orthorhombic Cr<sub>2</sub>B / DFT (r2SCAN) / unit cell volume (48 atoms): 452.2 Å³
In<sub>3</sub>B<sub>2</sub>As<sub>4</sub>Sb (#8) / PET-MAD-S 1.6 (machine-learned potential) / unit cell volume: 452.9 Å³ / number of formula units Z: 2 / volume per atom: 22.65 Å³
Sn<sub>2</sub>ZnO<sub>3</sub> (#12) / DFT (PBEsol) / volume of the unit cell (Z = 4): 383.6 Å³ / volume per atom: 15.98 Å³
Ca2Pt2Pd2P3 (I-4m2) / PET-MAD-S 1.6 (machine-learned potential) / volume of the conventional unit cell (18 atoms): 321.9 Å³